First-principles data

Task: estimate the r2SCAN result for As1 Si1 Te2 Ti2 in P-4m2.
Answer: intraband plasma energy at the r2SCAN level 3.33 eV, r2SCAN resistivity of a square wire of width 8 nm at 300 K 26.0 uOhm cm, phonon-limited resistivity at 77 K from the Ziman formula (r2SCAN) 2.15 uOhm cm, r2SCAN relative temperature coefficient of the electron-phonon resistivity, d(ln ρ)/dT, at 300 K 0.39 % per K, r2SCAN Drude scattering time τ at 300 K 23.1 fs and resistivity anisotropy ρ_max/ρ_min 28.21

Q: What does PBEsol+U give for La1 Li1 O7 V2 in I-4m2 (under uniaxial strain of +3% in the [110] direction, other dimensions fixed)?
A: The direction-averaged hole mass mh (harmonic mean) is 1.433 m₀, the energy difference ΔE with respect to the unstrained lattice is 8.311 meV per atom and the σ_uniaxial (tensile > 0) is 7.324 GPa.